Computed values

crystal & space group & functional & result & lab value \\
\hline
CuGeOS & P4/nmm & PBEsol+DMFT & Sommerfeld parameter γ 3.588 mJ/(mol K²) & - \\
MoNi2Si2 & P21/c & PET-MAD, harmonic, at constant volume, on a structure that the potential relaxed and DFT didn't & MLIP harmonic C$_V$(298 K) 109.0 J/(mol K) & - \\
trigonal Eu$_2$H$_3$Cl & P$\bar{3}$m1, no. 164 & r²SCAN & heat capacity at 50 K and constant volume 37.8 J/(mol K); heat capacity at 100 K and constant volume 61.2 J/(mol K); heat capacity at 200 K and constant volume 79.8 J/(mol K); heat capacity at 298 K and constant volume 96.0 J/(mol K); heat capacity at 600 K and constant volume 127.2 J/(mol K); heat capacity at 1000 K and constant volume 140.4 J/(mol K) & - \\
CrB-type calcium monosilicide (CaSi) & - & r²SCAN & heat capacity at 50 K and constant volume 7.8 J/(mol K); heat capacity at 100 K and constant volume 25.8 J/(mol K); heat capacity at 200 K and constant volume 41.0 J/(mol K); heat capacity at 298 K and constant volume 45.6 J/(mol K); heat capacity at 600 K and constant volume 48.8 J/(mol K); heat capacity at 1000 K and constant volume 49.4 J/(mol K) & heat capacity 46.42 J/(mol K) (orthorhombic, 298.15 K) \\
cubic YZrIr$_4$ & F$\bar{4}$3m, no. 216 & r²SCAN & energy above hull (E$_{hull}$) 81 meV atom⁻¹; E$_{coh}$ 7.17 eV atom⁻¹; density of states at the Fermi level 0.63 per eV per atom; unenhanced Sommerfeld coefficient γ 8.88 mJ/(mol K²); crystallographic density D$_x$ 15.18 g/cm^3; formation energy per atom including spin-orbit coupling -0.796 eV atom⁻¹ & - \\
cubic CaMg$_2$La & Fm$\bar{3}$m, no. 225 & PET-OMAD-S (machine-learned potential) & lowest Γ-point phonon frequency excluding acoustic modes (imaginary reported as negative) 137.3 cm-1; orientation-averaged linear thermal expansion coefficient α$_L$(300 K) 17.68 10⁻⁶/K; heat-capacity-weighted average of the mode Grüneisen parameters at 300 K 1.212; Cp (300 K) 97.88 J/(mol K); absolute entropy at 298.15 K 154.36 J/(mol K) & - \\
VWCr2 & P4/mmm & r²SCAN & energy above hull (E$_{hull}$) 100 meV atom⁻¹; E$_{coh}$ 4.85 eV atom⁻¹; density of states at the Fermi level 0.50 per eV per atom; unenhanced Sommerfeld coefficient γ 4.76 mJ/(mol K²); crystallographic density D$_x$ 10.65 g/cm^3; formation energy per atom including spin-orbit coupling 0.061 eV atom⁻¹ & - \\
orthorhombic Sr$_3$Pt$_2$Sb$_3$ & Cmcm, no. 63 & r2SCAN+rVV10 & energy above hull (E$_{hull}$) 30 meV atom⁻¹; E$_{coh}$ 4.37 eV atom⁻¹; density of states at the Fermi level 0.28 per eV per atom; unenhanced Sommerfeld coefficient γ 5.28 mJ/(mol K²); crystallographic density D$_x$ 7.99 g/cm^3; formation energy per atom including spin-orbit coupling -1.042 eV atom⁻¹ & - \\